First-principles data

Within r²SCAN, VAu [P4/mmm] is found to have a unit-cell volume (Z = 1) of 30.35 Å³ and a volume per atom of 15.17 Å³.